Simulation summary

The (110) surface of BaCo2F6 (space group Fm-3m, cubic) was studied in DFT (r2SCAN), where its γ_surf equals 0.68 J/m².
Within DFT (r2SCAN), the (100) surface of MgNb2O6 (space group P42/mnm, tetragonal) (terminated by 3 O over MgNb2) is found to have a γ_surf of 1.03 J/m².
The (101) surface of CoIr3 (space group I4/mmm, tetragonal) (terminated by a half-occupied layer of Co over Ir) was studied in DFT (r2SCAN), where its γ_surf equals 2.96 J/m².
Within DFT (r2SCAN), the (210) surface of WB2 (space group Pmmn, orthorhombic) is found to have a γ_surf of 3.47 J/m².
Within DFT (r2SCAN), the (10-10) surface of WRu3 (space group P-6m2) is found to have a γ_surf of 2.87 J/m².
Within r²SCAN+U, the (10-1) surface of AgMo3O6(PO4)2 (space group P21/m, monoclinic) (terminated by O over MoO3) is found to have a γ_surf of 0.47 J/m².
The (100) surface of NbVN2 (space group Imm2, orthorhombic) (d_slab = 4.3 Å) was studied in MACE-MPA-0 (machine-learned potential), where its γ_surf equals 1.95 J/m².
The (11-20) surface of CdGa4P4S (space group R3m, rhombohedral) (terminated by CdGa4P4S over CdGa4P4S) was studied in DFT (r2SCAN), where its γ_surf equals 0.78 J/m².
Within DFT (r2SCAN), the (100) surface of Fe8Si (space group I4/mmm, tetragonal) is found to have a γ_surf of 2.42 J/m².
The (221) surface of A15 Nb3Os (space group Pm-3n, cubic) was studied in DFT (r2SCAN), where its γ_surf equals 2.96 J/m².
The (02-21) surface of PKU-5 (Al4B6O15) was studied in r²SCAN+rVV10, where its γ_surf equals 1.36 J/m².
Within DFT-PBEsol, the (01-12) surface of TiMo6Mn (space group R-3m, rhombohedral) is found to have a γ_surf of 3.21 J/m².
Within DFT (r2SCAN), the (100) surface of Mg3Ni (space group P42/mnm, tetragonal) (NM calculation) is found to have a γ_surf of 1.07 J/m².
The (01-15) surface of AcAgS2 (space group R-3m, rhombohedral) was studied in r²SCAN+rVV10 (remark: perhaps lowered by a distortion), where its γ_surf equals 0.53 J/m².
Within r²SCAN+rVV10, the (101) surface of Ga2TeSe4 (space group I4/m, tetragonal) (terminated by Se over Ga) is found to have a γ_surf of 0.48 J/m².
Within DFT (r2SCAN), the (12-32) surface of Ba4RuO6 (space group R-3c, rhombohedral) is found to have a γ_surf of 0.79 J/m².